crystal & symmetry & method & remark & ΔH$_{f}$ [eV atom⁻¹] \\
\hline
CdRhTe & #216 & SevenNet-l3i5 (machine-learned potential) & - & -0.26 \\
VW$_{3}$ & #225 & DFT-r2SCAN & - & -0.09 \\
CuIrAsO$_{6}$ & #15 & r²SCAN+U & - & -1.02 \\
TaV$_{2}$C & #63 & DFT-r2SCAN & - & -0.44 \\
DySbTe$_{2}$Se & #160 & r²SCAN+rVV10 & - & -0.99 \\
Ag$_{6}$InGa$_{8}$ & #148 & DFT-r2SCAN & - & 0.05 \\
Na$_{6}$Si$_{3}$OS$_{8}$ & #14 & PBE0 & - & -1.31 \\
monoclinic NaNiO$_{2}$ & - & DFT (LDA) & - & -1.37 \\
Zr$_{2}$VC$_{2}$N & #139 & MACE-MPA-0 (machine-learned potential) & - & -0.84 \\
FeNiSb & #189 & DFT-PBEsol & - & 0.00 \\
ZrTiNiSi3 & Amm2 & DFT-r2SCAN & - & -0.52 \\
Zr3W3Ge2Si & P-62m & SCAN & doubtful: it includes the strain energy of another functional's geometry & -0.48 \\
half-Heusler YNiSb & - & r²SCAN+D3 & - & -1.01 \\
LiBGeS$_{4}$ & #82 & WC & doubtful: it includes the strain energy of another functional's geometry & -0.64 \\
Th3O4S & R-3m & r²SCAN+rVV10 & - & -3.64 \\
ordered Rb$_{0.2}$K$_{0.8}$Br & #139 & r²SCAN+rVV10 & - & -1.98 \\